Simulation summary

[r2SCAN+U] LiUGeO₅ [C2/c]: electron density-of-states effective mass = 10 m_0, effective density of states for electrons at T = 300 K = 7.9e+20 per cm³, splitting between the lowest CB and the next like-spin CB = 0.00 eV, m*_DOS,h = 44 m_0, effective density of states for holes at T = 300 K = 7.3e+21 per cm³, energy separation to the next valence band of the same spin = 1.06 eV
[r2SCAN+U] Li₂MnO₂F [P1̄]: electron density-of-states effective mass = 6.2 m_0, effective density of states for electrons at T = 300 K = 3.8e+20 per cm³, splitting between the lowest CB and the next like-spin CB = 0.04 eV, hole eff. mass = 4.8 m_0, m*_DOS,h = 6.7 m_0, effective density of states for holes at T = 300 K = 4.4e+20 per cm³
[r2SCAN+rVV10] C19H15BrN2O [P-1]: electron density-of-states effective mass = 5.7 m_0, effective density of states for electrons at T = 300 K = 3.4e+20 per cm³, energy offset of the second conduction band from the first = 0.05 eV, hole eff. mass = 5.3 m_0, m*_DOS,h = 4.7 m_0, effective density of states for holes at T = 300 K = 2.6e+20 per cm³
[r²SCAN] PdIr₂O₆ [P321]: electron density-of-states effective mass = 3.2 m_0, effective density of states for electrons at T = 300 K = 1.5e+20 per cm³, splitting between the lowest CB and the next like-spin CB = 0.06 eV, E_CBM(opposite spin) − E_CBM = 0.05 eV, hole eff. mass = 2.9 m_0, m*_DOS,h = 4.0 m_0
[r²SCAN] Sr4CeHfO8 [P2/m]: electron density-of-states effective mass = 14 m_0, effective density of states for electrons at T = 300 K = 1.3e+21 per cm³, energy offset of the second conduction band from the first = 0.19 eV, hole eff. mass = 4.1 m_0, m*_DOS,h = 4.8 m_0, effective density of states for holes at T = 300 K = 2.6e+20 per cm³